Simulation summary

* CaCl2-type VO₂: PBE cell volume (Z = 2) 59.72 Å³
* Ti₄C₃Bi [R3̄m, #166]: r²SCAN cell volume (hexagonal axes) 314.1 Å³, number of atoms in the cell 24
* CdCaPCl [P-6m2]: PET-OMat-S+D3(BJ) (machine-learned potential) conventional cell volume 106.4 Å³, number of formula units Z 1, volume per atom 26.61 Å³
* Sn₃TiSSe₇ [P3m1, #156]: r2SCAN+D3(BJ)-ATM+SOC unit cell volume (Z = 1) 301.1 Å³, volume per atom 25.09 Å³
* Co [Fm3̄m, #225]: MACE-MPA-0 (machine-learned potential) unit cell volume (4 atoms) 43.60 Å³
* Zr₄C₃N [Pm3̄m, #221]: PBEsol cell volume V (8 atoms) 99.95 Å³
* SrCu2Ge [P63/mmc]: r²SCAN unit cell volume (Z = 2) 162.4 Å³, volume per atom 20.30 Å³
* Mo₂TiSi₆ [C222, #21]: PET-OMAD-S (machine-learned potential) unit-cell volume 240.7 Å³, number of formula units Z 2, volume per atom 13.37 Å³
* ordered ZrW₀.₅Mo₀.₅ [P4mm, #99]: r²SCAN unit cell volume (4 atoms) 76.28 Å³
* tetragonal MgH₂: PET-MAD-S 1.6 (machine-learned potential) volume of the conventional unit cell (6 atoms) 59.97 Å³, volume per atom 9.994 Å³
* Ti4Cr4CN7 [Amm2]: MACE-MPA-0 (machine-learned potential) unit cell volume 284.3 Å³, number of atoms in the cell 32
* BaH₂SI₂ [Pnma, #62]: r2SCAN+rVV10 unit cell volume (24 atoms) 669.4 Å³
* ScPaF8 [P-42c]: r²SCAN unit-cell volume (20 atoms) 238.2 Å³
* Pb2ZnSSe2 [Cm]: PBE conventional cell volume 344.3 Å³, number of formula units Z 2
* Na2MnF5 [P-1]: r2SCAN+U+rVV10 volume of the conventional unit cell 442.6 Å³, number of atoms in the cell 32
* CaLiN [P4/nmm, #129]: rev-vdW-DF2 unit cell volume (6 atoms) 71.40 Å³, volume per atom 11.90 Å³